Calculated properties

With r²SCAN+rVV10, we obtain for Rb3KO2 in C2/m a K–O nearest-neighbor distance of 2.73 Å and a Rb–O nearest-neighbor distance of 2.80 Å.

With DFT-r2SCAN, we obtain for hexagonal Sc₃IrPd₂Sn₃ in P6̄2m an Im ε_inter at ħω = 3 eV of 16 and an Im ε_inter at ħω = 5 eV of 9.1.

Calculations on tetragonal KPuSe₄ in P4/nbm with r²SCAN+rVV10 yield a formation energy relative to the convex hull of 6 meV per atom, an atomization energy per atom of 3.82 eV per atom, a density ρ of 6.10 g cm⁻³ and a ΔEf with SOC of -1.233 eV per atom.

With DFT-r2SCAN, we obtain for La3BO3N2 in Pnma a root-mean-square displacement of La along one axis at 0 K of 0.033 Å, a root-mean-square displacement of B along one axis at 0 K of 0.052 Å, a root-mean-square displacement of O along one axis at 0 K of 0.062 Å and a root-mean-square displacement of N along one axis at 0 K of 0.060 Å.

Calculations on a 2D sheet of monoclinic ZrSn₂PtSe₈ in C2 (1 ML) with r²SCAN+rVV10 yield a CBM depth below vacuum of 5.1 eV.

Calculations on cubic ScZrRuPt in F4̄3m with SOGGA yield a min. optical phonon freq. at Γ (imag. as negative) of 115.3 cm⁻¹.

With r²SCAN+U, we obtain for Li3Fe2RhO6 in C2/m a CBM effective mass of 15.00 mₑ.

With DFT-r2SCAN, we obtain for orthorhombic LiCu₃ in Pmm2 a volume of 12 Å^3/atom.

Calculations on hexagonal Ti₃Ir₂Zn₃ in P6̄2m with DFT-r2SCAN yield a Ti 3d contribution to N(EF) in states per eV per Ti atom of 0.99, an Ir 5d contribution to N(EF) in states per eV per Ir atom of 0.18 and a Zn 3d contribution to N(EF) in states per eV per Zn atom of 0.011.

Calculations on a neutral Hf vacancy in ScHf3N4 in Pm-3m (32-atom cell) with r²SCAN+D3(BJ) yield a near-Fermi-level density of states (DOS, window half-width ≈ 0.4 eV) of 0.220 states/eV per atom.

With r²SCAN+D4, we obtain for CBr4N2S3 in Pna21 (at 1 GPa) a volume of 22 Å^3/atom.

With N12, we obtain for BaSrPb in P4/nmm (on the lattice of BaCaPb) an elastic stiffness c44 of 6.88 GPa, a ν_VRH of 0.325, a vL (polycrystal) of 2.646 km/s, a vt (polycrystal) of 1.346 km/s and a θD from the mean sound velocity of 131.8 K.

Calculations on the N–P complex (N_C–P_Si) in 3C-silicon carbide in F4̄3m with DFT-r2SCAN yield a lowest total energy found for defects 3.61 Å apart minus that of the nearest pair in the +2 charge state of -0.72 eV.

With DFT-HSE06, we obtain for cubic Ru₄Al₃Ge in Im3̄m (remark: doubtful: it includes the strain energy of another functional's geometry) an E_form of -0.8 eV per atom.

Calculations on the (010) monoclinic Mn₃As₂ surface in C2/m (terminated by Mn₃As₂ over Mn₃As₂) with DFT-r2SCAN yield a work function φ of 4.3 eV.

Calculations on hexagonal Sr₄Pd₅Zn₃ in P6̄m2 with DFT-r2SCAN yield an E_form of -0.6 eV per atom.

Calculations on rhombohedral Sr₃CaIr₂Rh₆ in R3m with DFT-PBEsol yield an E_form of -0.2 eV per atom.

With r²SCAN with the coupling to phonons, we obtain for cubic MgPt₇ in Fm3̄m a linear specific heat coefficient at the r2SCAN level of 33.52 mJ/(mol K²).

With DFT-HSE06, we obtain for monoclinic Fr₂Ga₂P₂O in C2/m a theoretical band-gap energy of 1.8 eV.

With DFT-HSE06, we obtain for orthorhombic CH₇F₅N₄Zr in Pnma a theoretical direct band gap of 6.14 eV and a theoretical band gap in the presence of spin-orbit coupling of 6.11 eV.

With DFT-r2SCAN, we obtain for hexagonal Ag₂Nb₂(P₂O₇)₃ in P6₃/m a CBM effective mass of 2.40 mₑ.

Calculations on triclinic BaAg₂GeSe₃S in P1 with r²SCAN+rVV10 and r²SCAN (remark: signs depend on the cell's orientation) yield a piezoelectric constant e11 of -0.15 C m⁻², a piezoelectric constant e12 of 0.00 C m⁻², a piezoelectric constant e13 of -0.04 C m⁻², a piezoelectric constant e14 of -0.04 C m⁻², a piezoelectric constant e15 of -0.02 C m⁻² and a piezoelectric constant e16 of 0.07 C m⁻².

Calculations on monoclinic MgMn₃SeSTe₂ in Cm with DFT-HSE06 yield a density ρ of 4.058 g cm⁻³, a mean distance to the closest neighbouring atom of 2.569 Å, an a-axis length of 14.31 Å, a cell parameter along the b axis of 4.319 Å, a cell length c of 7.482 Å and an angle β between the conventional lattice vectors a and c of 100.5 degrees.

With Boltzmann equation in r²SCAN+rVV10, we obtain for orthorhombic Sr₃ThSe₇ in Imm2 an off-diagonal fraction κOD/κL at 300 K (BTE, r2SCAN) of 14.30 %, an anisotropy factor κ_lat(max)/κ_lat(min) at T = 300 K from the BTE with the r2SCAN meta-GGA of 1.29, a κ_lat along the lowest-conductivity axis (T = 300 K, BTE, r²SCAN) of 1.07 W m-1 K-1, an average phonon linewidth-to-frequency ratio at 300 K from the Boltzmann transport equation with r2SCAN of 2.92 % and an average lattice thermal conductivity at 300 K from the Boltzmann transport equation with r2SCAN of 1.20 W m-1 K-1.